Compound	Space group	Case	Functional	Result
(212) AuSnF$_6$ surface	P$\bar{1}$, #2	outermost layer F, subsurface 2 F, from the bulk band edges	HSE06 hybrid DFT	surface electron affinity 6.45 eV
Li$_2$CeP$_2$	P$\bar{3}$m1, #164	-	r2SCAN shifted to the HSE06 gap	theoretical energy difference ΔE (absorption onset minus band gap) 0.40 eV; direct absorption onset at α = 10 μm⁻¹ 1.97 eV; absorption coefficient at 589 nm from direct transitions 23 per μm; ideal solar cell efficiency for a 0.5 μm thick absorber with direct absorption only 19.3 %